Simulation summary

V₂MoFe [Fm3̄m] was studied in PBEsol (remark: without LO-TO splitting), where its top zone-centre optical mode equals 269 cm^-1. Li at the Mg position (Li_Mg) in BaMg₅As₄ [P3̄m1] (1b site (0, 0, 0.5), under growth conditions most favorable to the defect) was studied in r2SCAN with HSE06 band edges, where its formation energy at the VBM for charge state 0 equals 0.75 eV and its formation energy at the VBM for charge state -1 equals 0.76 eV. Within r2SCAN+rVV10, C₁₁H₄Cl₂F₃N₅O₃S₄ [P1̄] is found to have a C 2p PDOS per atom integrated over occupied states of 2.3, a C 2p-band center vs. VBM (occupied states) of -6.59 eV, a H 1s PDOS per atom integrated over occupied states of 0.6, a H 1s-band center vs. VBM (occupied states) of -6.08 eV, an O 2p PDOS per atom integrated over occupied states of 4.9 and an O 2p-band center vs. VBM (occupied states) of -3.59 eV. V₂RhPd₂ [I4/mmm] was studied in r2SCAN + spin-orbit coupling, where its anisotropy constant K equals 0.35 MJ/m³ and its magneto-crystalline anisotropy energy E_MCA equals 0.077 meV per magnetic atom. Pd₅Pt₂Ag₂ [P1̄] was studied in r2SCAN, where its elastic modulus c11 equals 278 GPa, its elastic modulus c12 equals 139 GPa, its elastic modulus c13 equals 123 GPa, its elastic modulus c22 equals 281 GPa, its elastic modulus c23 equals 125 GPa and its elastic modulus c33 equals 283 GPa. LuNiGa₄(010) surface [Cmcm] (outermost layer half a plane of Ga, subsurface Ga) was studied in r2SCAN, where its displacement of surface gallium atoms away from the middle of the slab equals -0.16 Å. CsTl(SO₄)₂ [R3̄] was studied in r2SCAN, where its sulfur electric field gradient (Vzz) equals -2.65 ×10²¹ V/m², its asymmetry parameter η of the S EFG tensor equals 0.00, its unsigned quadrupole coupling constant (QCC) of S equals 4.45 MHz and its highest nuclear quadrupole resonance frequency of sulfur equals 2.22 MHz. Li at the Zn position (Li_Zn) in Zn₈Be₄Sn₅Si₇N₂₄ [P1] was studied in the study of a defect (r2SCAN, against HSE06's band edges, with one trapped carrier's self-interaction removed), where its energy of formation of the defect with the Fermi energy at the gap centre, in the growth limit that favours it equals 0.73 eV. Within r2SCAN, RuGe [Pnma] is found to have an electronic density of states at the Fermi level N(EF) of 0.75 per eV per atom. Within r2SCAN, V₂CuAl [I4/mmm] is found to have a dNN(Cu–Al) of 2.54 Å and a dNN(V–V) of 2.54 Å. Within r2SCAN shifted to the HSE06 gap, Li4NpS5 [I4/m] is found to have a theoretical absorption onset energy minus bandgap of 0.05 eV and a threshold energy for direct absorption of 10 per micrometer of 1.70 eV. Li2RhIn [F-43m] was studied in r2SCAN, where its dNN(Li–Li) equals 2.71 Å, its dNN(Li–Rh) equals 2.71 Å and its dNN(Rh–In) equals 2.71 Å.